First-principles data

formula; space group; functional; remark; result
Hf2Ni; I4/mcm; PET-OMat-S (machine-learned potential); -; volume of the unit cell (12 atoms) 214.2 Å³
hexagonal SSeW; No. 187; GFN1-xTB (tight binding); doubtful: it relaxed to a cell whose proportions differ from the given one's by over 8%; volume of the unit cell (Z = 2) 107.1 Å³
hexagonal BCMg2; No. 194; r2SCAN; -; "volume of the unit cell (8 atoms) 92.32 Å³; volume per atom 11.54 Å³"
B2 W0.5Mo0.5; -; r2SCAN; -; "volume of the unit cell (2 atoms) 31.52 Å³; volume per atom 15.76 Å³"